First-principles data

With LDA, we obtain for hexagonal MoVC2 in #194 an electronic density of states near the Fermi level (within about 0.2 eV) of 0.718 states/eV per atom.

With HSE06, we obtain for a pair made of a hydrogen interstitial and a substitutional aluminum impurity at the zinc site in cubic ZnS an E_bind ((Al_Zn-H_i)^{+2} from Al_Zn^{+1} + H_i^{+1}, energy released on pairing) of -0.55 eV and an E_bind ((Al_Zn-H_i)^{0} from Al_Zn^{+1} + H_i^{-1}, energy released on pairing) of 1.12 eV.

Calculations on cubic La3Cu3As4 in #220 with r2SCAN yield an electron density-of-states effective mass of 0.60 mₑ, a conduction band effective density of states Nc at 300 K of 1.2e+19 per cm³, an energy of the next conduction band above the lowest one of 0.00 eV, a hole mass of 0.88 mₑ, a valence band DOS mass of 2.1 mₑ and a hole effective density of states (Nv) at 300 K of 7.9e+19 per cm³.

With r2SCAN+U, we obtain for cubic CeCu3Mn4O12 in #204 a Ce-site Vzz of 0.00 ×10²¹ V/m², a Cu-site Vzz of -5.82 ×10²¹ V/m², a Cu-site field-gradient asymmetry parameter of 0.41, an abs(CQ) for Cu of 31.0 MHz, a maximum copper nuclear quadrupole resonance (NQR) frequency of 15.9 MHz and a Mn-site Vzz of -0.99 ×10²¹ V/m².